Computed values

Compound & Space group & Case & Theory & Size of cubic forces relative to harmonic forces in per cent for classical thermal motion & Γ$_{4ph}$ as a percentage of Γ$_{total}$ for heat-carrying phonons & off-diagonal contribution to lattice thermal conductivity in percent \\
\hline
SSc$_2$Si & No. 166 & at a temperature of 300 K & DFT-r2SCAN & 16 & 9 & 1 \\
CrSe$_2$ (chromium diselenide) & No. 194 & at a temperature of 600 K & r²SCAN+rVV10 & 23 & 7 & 0.00 \\
Ag$_3$Bi$_3$MnSe$_8$ & No. 166 & at a temperature of 300 K & r²SCAN+rVV10 & 24 & 11 & 39 \\
Co(IO3)2 & P21 & at 600 K & DFT-r2SCAN & 23 & 16 & 34 \\
GeN$_3$P & No. 4 & at a temperature of 300 K & DFT-r2SCAN & 12 & 3 & 0.00 \\
MnNa$_5$O$_4$ & No. 31 & at a temperature of 300 K & r²SCAN+U & 23 & 15 & 28 \\
Ca4P6N12S & I-43m & at 300 K & DFT-r2SCAN & 12 & 15 & 13 \\
WGe2 & I4/mmm & at 600 K & DFT-r2SCAN & 18 & 18 & 2 \\
ZrAs2O7 & C2/c & at 600 K & DFT-r2SCAN & 21 & 25 & 24 \\
matlockite-type barium fluorochloride & No. 129 & at a temperature of 600 K & DFT-r2SCAN & 29 & 15 & 11 \\
Ni2MnPtO8 & P2/m & at 300 K & r²SCAN+U & 14 & 3 & 2 \\
verbeekite (palladium diselenide) & - & at a temperature of 300 K & DFT-r2SCAN & 17 & 8 & 1 \\